glassy Ge$_{0.25}$Sb$_{0.17}$Te$_{0.14}$Se$_{0.44}$
functional: r2SCAN+rVV10
remark: a learned potential made the glass; its conductivities tend to be high
minimum thermal conductivity κ$_{min}$ at room temperature from the Cahill model: 0.27 W m⁻¹ K⁻¹
glass-limit thermal conductivity from Cahill's formula for T ≫ Θ$_D$: 0.28 W m⁻¹ K⁻¹
longitudinal wave velocity: 2.34 km s⁻¹
shear sound velocity: 1.27 km s⁻¹

ilmenite-type MgSiO$_3$, (11$\bar{2}$0)-plane biaxial strain: +1.5%
functional: r2SCAN
calculated bandgap: 6.82 eV
experimental value: unstrained MgSiO3 (enstatite, Pbca): band gap 8.8 eV (300 K, normal-incidence specular reflectance)

orthorhombic CuGaSeS (space group I2$_1$2$_1$2$_1$), point defect Ga$_{Cu}$, under the most favorable growth conditions for the defect
functional: r2SCAN with HSE06 band edges
E$_f$(q = +2, E$_F$ = E$_{VBM}$): -0.38 eV
E$_f$(q = 0, E$_F$ = E$_{VBM}$): 2.09 eV

tetragonal calcium magnesium rhodium boride Ca$_2$MgRh$_5$B$_2$ (space group P4/mbm)
functional: r2SCAN
ε$_2$ at 3 eV excluding the intraband (Drude) term: 8.3
ε$_2$ at 5 eV excluding the intraband (Drude) term: 6.5

tetragonal CaRuAsF (space group P4/nmm)
functional: r2SCAN
elastic stiffness C11: 169 GPa
elastic stiffness C12: 77.5 GPa
elastic stiffness C13: 62.1 GPa
elastic stiffness C33: 103 GPa
elastic stiffness C44: 41.7 GPa
elastic stiffness C66: 75.7 GPa

orthorhombic chromium rhodium arsenide CrRhAs$_2$ (space group Pmc2$_1$)
functional: r2SCAN
chromium 3d density of states at the Fermi energy per eV per chromium atom: 0.53
rhodium 4d density of states at the Fermi energy per eV per rhodium atom: 0.45
arsenic 4s density of states at the Fermi energy per eV per arsenic atom: 0.038
arsenic 4p density of states at the Fermi energy per eV per arsenic atom: 0.20

Ni3IrTe8 (space group C2/m)
functional: PBEsol+DMFT at 600 K with a fixed double counting
proportion of states on the magnetic ions at the poorer edge of the DMFT band gap, defined as 0 if the gap is absent or set by a broad band: 0.00 %

orthorhombic gadolinium cobalt carbide GdCoC$_2$ (space group Amm2)
functional: r2SCAN
unscreened plasma frequency: 1.97 eV
square root of the mean-square Fermi velocity: 2.39 ×10⁵ m/s
product of resistivity and mean free path: 32.9 ×10⁻¹⁶ Ω m²
lowest Drude plasma frequency: 1.84 eV
ħω_p (max): 2.14 eV
ρλ product along the best axis: 26.5 ×10⁻¹⁶ Ω m²

Ac2HgO2 (space group I4/mmm)
functional: r2SCAN+rVV10
number of electrons in occupied 5d states per Hg atom: 9.9
occupied Hg 5d band center relative to the Fermi level: -7.72 eV
number of electrons in occupied 6d states per Ac atom: 1.5
occupied Ac 6d band center relative to the Fermi level: -3.91 eV
number of electrons in occupied 5f states per Ac atom: 0.4
occupied Ac 5f band center relative to the Fermi level: -3.81 eV

rhombohedral barium palladium copper phosphide Ba$_2$Pd$_6$CuP (space group R$\bar{3}$m)
functional: HSE06
density of states within about 0.2 eV of the Fermi energy: 0.148 states/eV per atom

rhombohedral BaNiTe$_2$O$_8$ (space group R$\bar{3}$), parallel spins
functional: PBEsol
atomic volume: 14.1 Å^3/atom

cubic yttrium indium nitride Y$_3$InN (space group Pm$\bar{3}$m)
functional: r2SCAN
CIELAB lightness L*: 77
colour parameter a*: 4
CIELAB b* (+ yellow, − blue): 0.00
chroma (C*$_{ab}$): 4

tetragonal Ca$_8$As$_5$H (space group I$\bar{4}$)
functional: r2SCAN+rVV10 shifted to the HSE06 gap
calculated absorption onset energy minus bandgap: 0.30 eV
absorption threshold for vertical transitions at α = 10 μm⁻¹: 2.62 eV
direct contribution to the absorption coefficient at 589 nm: 0.00 per μm
theoretical maximum power conversion efficiency of a 0.5 μm thick solar cell from direct absorption: 14.4 %

hexagonal scandium niobium oxide ScNb$_3$O$_6$ (space group P6$_3$22), (11$\bar{2}$4) face
functional: r2SCAN
surface energy: 1.89 J/m^2

monoclinic Mg$_2$ZnCd$_3$Se$_4$Te$_2$ (space group Cm)
functional: SCAN+rVV10
remark: doubtful: it includes the strain energy of another functional's geometry
energy relative to the composition-weighted average of MgZn$_2$Se$_2$Te and MgCd$_2$Se$_2$Te in their P3m1 forms: 7.359 meV/atom

monoclinic hafnium iron phosphide HfFe$_3$P$_2$ (space group C2/m)
functional: r2SCAN
E$_{form}$: -0.64 eV/atom

cubic Pt$_3$Ga$_7$ intermetallic (space group Im$\bar{3}$m), holes in the valence band
functional: HSE06 + SOC
Seebeck coefficient α for a doping density of 1e+18/cm³ at 600 K: -1 μV K⁻¹
Seebeck coefficient α for a doping density of 1e+19/cm³ at 600 K: -1 μV K⁻¹
Seebeck coefficient α for a doping density of 1e+20/cm³ at 600 K: -2 μV K⁻¹
Seebeck coefficient α for a doping density of 1e+21/cm³ at 600 K: -6 μV K⁻¹

tetragonal barium rhodium oxide Ba$_3$RhO$_5$ (space group P4/mbm)
functional: r2SCAN
magnetization M: 0.33 μ_B/atom

AlGaP (93.75% Al)–AlGaP (18.75% Al) heterointerface, (110) orientation, at the in-plane lattice constant of GaP
functional: HSE06 + SOC
conduction band offset of Al$_{0.1875}$Ga$_{0.8125}$P with respect to Al$_{0.9375}$Ga$_{0.0625}$P: 0.477 eV
valence band offset of Al$_{0.9375}$Ga$_{0.0625}$P with respect to Al$_{0.1875}$Ga$_{0.8125}$P: -0.432 eV
calculated energy gap of Al$_{0.9375}$Ga$_{0.0625}$P: 2.19 eV
calculated energy gap of Al$_{0.1875}$Ga$_{0.8125}$P: 2.24 eV

Fr2ZnSe2 (space group Ibam)
functional: r2SCAN+rVV10
d$_{NN}$(Zn–Se): 2.50 angstrom
d$_{NN}$(Fr–Se): 3.63 angstrom

monoclinic iron aluminum silicide Fe$_2$Al$_3$Si$_3$ (space group P2$_1$/c), (010) face, Al-terminated, with Fe$_4$Al$_4$Si$_6$ beneath
functional: r2SCAN
surface energy: 1.51 J/m^2

melilite-type Sr$_2$ZnSi$_2$O$_7$, (110) face, SiO-terminated, with 2 O beneath, from the bulk band edges
functional: r2SCAN
VBM depth below vacuum: 6.68 eV

orthorhombic Ca$_2$Cu$_4$Ga$_3$ intermetallic (space group Cmce)
functional: r2SCAN
atomic volume: 16.9 Å^3/atom

monoclinic lanthanum copper magnesium sulfide LaCuMgS$_3$ (space group P2$_1$/m)
functional: r2SCAN
elastic stiffness C44: 36.2 GPa
elastic stiffness C55: 37.4 GPa
elastic stiffness C66: 41.0 GPa
elastic stiffness C15: -14.1 GPa
elastic stiffness C25: -3.6 GPa
elastic stiffness C35: -9.9 GPa

trigonal Ti$_4$SbAs$_2$P (space group P$\bar{3}$m1)
functional: r2SCAN
mean atoms-in-molecules (AIM) basin volume for Ti: 10.6 Å^3
mean atoms-in-molecules (AIM) basin volume for Sb: 29.4 Å^3
mean atoms-in-molecules (AIM) basin volume for As: 24.8 Å^3
mean atoms-in-molecules (AIM) basin volume for P: 22.2 Å^3

Li4MgGa (space group P6/mmm)
functional: r2SCAN
magnetization M: 0.00 μ_B/atom

Ba2Ni5Si4 (space group C2/m)
functional: r2SCAN
mean atoms-in-molecules (AIM) basin volume for Ba: 27.2 Å^3
mean atoms-in-molecules (AIM) basin volume for Ni: 14.8 Å^3
mean atoms-in-molecules (AIM) basin volume for Si: 18.1 Å^3

tetragonal PdAuZn$_2$ intermetallic (space group P4/mmm)
functional: r2SCAN
shear modulus G: 27.5 GPa
E-modulus: 77.7 GPa
Poisson coefficient: 0.41
mass density: 12.2 g/cm³
K: 148 GPa
universal elastic anisotropy (A$_U$): 10

orthorhombic rubidium chromium fluoride RbCrF$_5$ (space group Pmc2$_1$)
functional: r2SCAN+U
magnetization M: 0.00 μ_B/atom

Ni$_{0.625}$Zn$_{0.375}$WO$_4$ (space group P2/c), substitutionally disordered alloy
functional: r2SCAN+U
E$_{form}$: -2.00 eV/atom

orthorhombic La$_3$Al$_2$ intermetallic (space group Immm)
functional: r2SCAN
real part of the dielectric constant at a wavelength of 633 nm: -2.0
ε$_2$ at 633 nm: 25

hexagonal barium nickel oxide BaNi$_4$O$_7$ (space group P6$_3$/m)
functional: PBEsol
magnetization M: 0.32 μ_B/atom